First-principles data

At the r²SCAN+D4 level, Ca1 Mg5 N4 (space group C2) shows an average high-frequency dielectric constant of 5.637 and a directionally averaged long-wavelength refractive index of 2.374.
According to DFT-PBEsol, As1 Mg2 P3 Sn2 (space group C2) (remark: doubtful) has an average high-frequency dielectric constant of 10.00 and a directionally averaged long-wavelength refractive index of 3.163.
According to DFT-PBEsol, Cs1 P2 Rb1 Zn2 (space group P-3m1) (remark: doubtful) has an average high-frequency dielectric constant of 8.604, a Tr(κ_L)/3 at room temperature of 3.410 W/mK, a κ_L (⊥ c, 300 K) of 4.440 W/mK, a lattice thermal conductivity parallel to c (300 K) of 1.350 W/mK, a lattice thermal conductivity (κ_xx + κ_yy + κ_zz)/3 at room temperature with one isotope per element of 3.525 W/mK and a directionally averaged long-wavelength refractive index of 2.933.
At the DFT-PBEsol level, At1 H4 N1 (space group Imm2) (+1% biaxial strain parallel to (001)) shows an average high-frequency dielectric constant of 3.277 and a directionally averaged long-wavelength refractive index of 1.810.
According to DFT-r2SCAN, Ca1 Se3 Sn1 Sr2 Te1 (space group Pm) has an average high-frequency dielectric constant of 6.649 and a directionally averaged long-wavelength refractive index of 2.579.
At the DFT-r2SCAN level, RbNa2TaSe4 (space group I-42m) shows an average high-frequency dielectric constant of 3.955, a directionally averaged long-wavelength refractive index of 1.989 and a linear birefringence (e-ray index minus o-ray index) of 0.014.
At the DFT-PBEsol level, B2 O5 Pb1 S1 Zr1 (space group P1) shows an average high-frequency dielectric constant of 4.904 and a directionally averaged long-wavelength refractive index of 2.215.
According to DFT-PBEsol, Ge7 O16 Si1 (space group P1) has an average high-frequency dielectric constant of 3.209 and a directionally averaged long-wavelength refractive index of 1.791.